When monoclinic Ti4S7Te in Pm, #6 is calculated with PBE+D3(BJ), the unit cell volume is 232.3 Å³, the number of atoms in the cell is 12 and the volume per atom is 19.36 Å³.
We ran DFT (LDA) on Ga2S3 in Imm2 and found that its unit cell volume (Z = 2) is 205.8 Å³.
When orthorhombic RbZnAuTe2 in Cmme, #67 is calculated with DFT-HSE06, the unit cell volume is 688.5 Å³ and the number of formula units Z is 4.
When tetragonal Ti2TaRh in P4/mmm, #123 is calculated with rev-vdW-DF2, the unit cell volume (Z = 1) is 63.48 Å³.
When monoclinic Ta3MoAs3P in Cm, #8 is calculated with DFT-r2SCAN, the unit cell volume is 265.9 Å³, the number of formula units Z is 2 and the volume per atom is 16.62 Å³.
We ran DFT-PBEsol on orthorhombic LaMg5Ga2 in Immm, #71 and found that its unit cell volume (Z = 2) is 361.5 Å³.
When rhombohedral KCa2InCl6 in R3, #146 is calculated with MACE-MPA-0 (machine-learned potential), the unit cell volume (hexagonal axes, 30 atoms) is 928.2 Å³.
When Ta2NbB2 in P4/mbm is calculated with DFT-PBE, the unit cell volume is 127.0 Å³, the number of atoms in the cell is 10 and the volume per atom is 12.70 Å³.